First-principles data

rhombohedral Sc$_3$Zr$_5$N$_8$ in R$\bar{3}$m by DFT (r2SCAN) => luminous transmittance of a 10 nm thick film 85 %, spectral width of the indefinite-permittivity range 0.00 eV, mean imaginary dielectric constant ε₂ due to interband transitions at wavelengths of 800 to 2500 nm 9.5
Ba3Sb2O7 in I4/mmm by DFT (r2SCAN) => luminous transmittance of a 10 nm thick film 98 %, spectral width of the indefinite-permittivity range 0.82 eV, mean imaginary dielectric constant ε₂ due to interband transitions at wavelengths of 800 to 2500 nm 3.2